1. C₉H₇NaO₇(1 0 1) surface (space group #2), O termination above H: r²SCAN+rVV10 surface energy 0.24 J/m2
2. ThOsSi3 (space group I4mm): r2SCAN net magnetic moment 0.00 μB/atom
3. Zn₂GaAl₈ (space group #12): r2SCAN plasma frequency 10.33 eV, rms Fermi velocity 13.9 ×10⁵ m/s, resistivity times mean free path 6.75 ×10⁻¹⁶ Ω m², lowest plasma frequency 9.98 eV, highest plasma frequency 10.74 eV, resistivity times mean free path along best axis 6.32 ×10⁻¹⁶ Ω m²
4. Y₂La₂ON₃ (space group #6): r2SCAN bulk modulus 147 GPa
5. Ca₃MgO₄ (space group #47): r2SCAN field gradient Vzz (Mg) 0.97 ×10²¹ V/m², field gradient's asymmetry (Mg) 0.63, quadrupole coupling size (Mg) 4.68 MHz, highest NQR line (Mg) 1.32 MHz
6. Sc₂Zr₂Co₂In₅ (space group #10): r2SCAN quadrupole coupling size (Zr) 20.4 MHz, highest NQR line (Zr) 5.57 MHz, field gradient Vzz (Co) 6.74 ×10²¹ V/m², field gradient's asymmetry (Co) 0.69, quadrupole coupling size (Co) 68.4 MHz, highest NQR line (Co) 13.9 MHz
7. TlV₂Cl₆ (space group #12): r²SCAN+U+rVV10 states at Fermi level with spin-orbit coupling 0.37 per eV per atom
8. 2H-GaSb: r²SCAN+rVV10 and r²SCAN strongest infrared line 227 cm-1, strongest infrared line's intensity 112 km/mol, total infrared intensity 178 km/mol, highest polar longitudinal frequency 235 cm-1; vs observed: GaSb (F-43m): zone-centre LO phonon 240 cm⁻¹ (300 K)
9. KTlHgSnTe₄ (space group #23), T/K = 300: r²SCAN+rVV10 lattice thermal conductivity (a) 0.48 W/(m K), lattice thermal conductivity (b) 0.32 W/(m K), lattice thermal conductivity (c) 0.30 W/(m K)
10. Cu₃MoO₃F₃ (space group #146): HSE06 calculated least direct gap 1.91 eV, calculated band gap with spin-orbit coupling 1.80 eV
11. K₂Au₂SnS₄ (space group #2), substitutional Sb impurity at the Sn site: r²SCAN+rVV10 with HSE06 band edges zero phonon line (hole capture at charge 0) 1.41 eV, relaxation energy (hole capture at charge 0) 0.62 eV, mean phonon energy (hole capture at charge 0) 26 meV, lower bound on the Huang Rhys factor (hole capture at charge 0) 23.9, classical barrier to nonradiative capture (hole capture at charge 0) 0.26 eV, emission peak if radiative (hole capture at charge 0) 0.80 eV
12. TiTaO3N (space group P212121): r²SCANh volume 10.1 Å³/atom
13. monoclinic NaSbS₂ (space group #15), Na interstitial, under the most favorable growth conditions for the defect: r²SCAN with HSE06 band edges (remark: further charges may be stable) formation energy with Fermi level at valence band top (charge +1) 0.46 eV
14. LiCaSeI (space group #186): HSE06 calculated band gap 4.23 eV
15. NiAuSnSb(112̄0) surface (space group #156), 6.2 Å thick: HISS+SOC work function 4.76 eV
16. GaHfTe (space group #129): r2SCAN mean Bader basin volume (Ga) 20.0 Å³, mean Bader basin volume (Hf) 15.2 Å³, mean Bader basin volume (Te) 29.1 Å³